MnPdGe (#189) by r²SCAN => ωp 4.11 eV, r.m.s. Fermi speed 4.87 ×10⁵ m/s, resistivity–mean free path product (ρλ) 16.2 ×10⁻¹⁶ Ω m², lowest free-carrier plasma energy 3.76 eV, ħω_p (max) 4.74 eV, figure of merit ρλ along the optimal transport axis 11.9 ×10⁻¹⁶ Ω m²
Gd2Zn17 (#166) by r²SCAN (remark: metallic, and in good metals electrons carry most of the heat) => B/G 1.49, speed of sound (longitudinal) 4.71 km/s, shear wave velocity 2.80 km/s, mean sound velocity vm 3.10 km/s, Debye temperature 370 K, minimum lattice contribution to the thermal conductivity 0.92 W/m·K
(10-10) ReB2-type RuB2 surface (#194), d_slab = 10.0 Å by LDA => work function Φ 5.2 eV
amorphous Hf59Si30Zr11 oxide by r2SCAN+rVV10 (remark: a learned potential made the glass) => constant-volume specific heat (harmonic approximation, 500 K) 0.412 kJ/(kg K), constant-volume specific heat (harmonic approximation, 600 K) 0.430 kJ/(kg K)
RbPuTeBr2 (Cmcm) by HSE => computed direct band gap 1.19 eV
MgZn2F6 (#162), temperature: 600 K by r²SCAN => frequency at 50% cumulative lattice thermal conductivity for 100 nm grains 84 cm⁻¹, frequency at 90% cumulative lattice thermal conductivity for 100 nm grains 289 cm⁻¹
CsNdZnTe3 (Cmcm) by r2SCAN+rVV10 => vibrational free energy F_vib at T = 50 K 15 meV/atom, vibrational free energy F_vib at T = 100 K 7 meV/atom, vibrational free energy F_vib at T = 200 K -26 meV/atom, vibrational free energy F_vib at T = 298 K -70 meV/atom, vibrational free energy F_vib at T = 600 K -251 meV/atom, vibrational free energy F_vib at T = 1000 K -551 meV/atom
La8RhZn2 (C2/m) by r²SCAN => ΔHf -0.3 eV/atom
CuNbO3 (#12), Ti_{Nb}, Wyck. 4h, x/a = 0, y/b = 0.2, z/c = 0.5 by r2SCAN with HSE06 band edges (remark: further charges may be stable) => unpaired electron count at charge 0 1, unpaired electron count at charge -1 0.00
ZnWO4(110)/InP(110) junction by r2SCAN+rVV10 => work per unit area to separate the interface into two free surfaces 0.705 J/m², shortest interatomic distance across the interface 1.66 Å, potential step due to the interface dipole 0.952 eV
Ga2SiTe (#122) by mTASK => directionally averaged hole effective mass (harmonic mean) 0.192 m_0
CaEu2Te3 (P-3m1) by r2SCAN+rVV10 => magnitude of the spin contribution to the europium magnetic moment in the presence of SOC 6.86 μB, net spin moment μS from a spin-orbit calculation 13.96 μB per formula unit
CuAu8Ge2 (#12) by r²SCAN => Cu 3d electron count per atom (filled states) 9.8, occupied Cu 3d band center relative to the Fermi level -2.58 eV, Au 5d electron count per atom (filled states) 9.7, occupied Au 5d band center relative to the Fermi level -4.54 eV, Ge 4s electron count per atom (filled states) 1.8, occupied Ge 4s band center relative to the Fermi level -8.29 eV
Y8Si11 (#44) by r2SCAN, harmonic => highest frequency in the r²SCAN phonon dispersion 438 cm⁻¹, ω_min at cell-doubling q-points (r2SCAN, negative if imaginary) 47 cm⁻¹, upper edge divided by lower edge of the lowest-frequency gap in the r2SCAN phonon spectrum (set to 1 without a gap) 1.07, volumetric heat capacity at 298 K in the harmonic approximation (r2SCAN) 1.817 MJ/(m³·K)
Al(100)/CaSe(100) junction by r2SCAN+rVV10 (remark: this method failed a lab check: work of separation) => work per unit area to separate the interface into two free surfaces 0.559 J/m²
Ba5Ho8Mn4O21 (#87) by r2SCAN+U (remark: 4f levels left out) => computed direct band gap 2.41 eV
NbCo3NiAg (R3m) by HSE (remark: doubtful: it includes the strain energy of another functional's geometry) => ΔHf 0.1 eV/atom
Tl3Re2OBr10 (I4/mmm) by r2SCAN+rVV10 shifted to the HSE06 gap => long-wavelength limit of the optical refractive index n∞ 2.43, optical dielectric constant 5.90, real part of the complex refractive index at 589 nm 2.84, long-wavelength birefringence 0.269, birefringence at 589 nm 0.605, absorption threshold for vertical transitions at α = 1 μm⁻¹ 1.47 eV
V4WCr3N4 (#38) by WC => D(E) averaged from about 0.4 eV below to about 0.4 eV above EF 0.523 states/eV per atom
β-CaB4O7, Ge_{B}, site multiplicity 4, Wyckoff letter b, coordinates 0.12, 0.67, 0.49 by HSE => charge-state transition level (-/+) referenced to the VBM 4.74 eV, charge-state transition level (-/+) under the CBM 3.85 eV, charge-state transition level (3-/-) referenced to the VBM 7.09 eV, charge-state transition level (3-/-) under the CBM 1.50 eV
KInO (C2/m) by r2SCAN+rVV10 => electron density-of-states effective mass 0.73 m_0, effective density of states in the conduction band at room temperature 1.6e+19 cm^-3, E_CB2 − E_CB1 1.72 eV, hole eff. mass 0.84 m_0, hole density-of-states effective mass 1.8 m_0, effective valence band density of states (300 K) 6.1e+19 cm^-3
Zr3Rh9Sn3Si2 (#189) by r²SCAN => ΔHf -0.8 eV/atom
Ca3Zn6Sn5 (#59) by r²SCAN => ΔHf -0.3 eV/atom
stibivanite-2O (VSb2O5), (001) surface plane, terminated by a half-occupied layer of O over a half-occupied layer of Sb, a half-occupied layer of V, a half-occupied layer of O, a half-occupied layer of O, O, a half-occupied layer of O, a half-occupied layer of V, a half-occupied layer of Sb, 2 Sb, V, 2 O, a half-occupied layer of O and 4 O, from the bulk band edges by r2SCAN+U => surface electron affinity (EA) 3.1 eV